Calculated properties

Compound  Space group  System  Functional  Sommerfeld constant [mJ/(mol K²)]
rhombohedral IrLaNi₂  R3m, #160  (112̄0) surface, 4.2-Å-thick slab  PBEsol+DMFT  20.984
monoclinic Ni₂RhRu₃  Pm, #6  -  PBEsol+DMFT  22.362
tetragonal FeGe₂Mn  P4/mmm, #123  under biaxial strain of -1.5% in the (100) plane  PBEsol+DMFT  14.680
monoclinic TiTe₃ (titanium tritelluride)  P2₁/m, #11  -  PBEsol+DMFT  3.972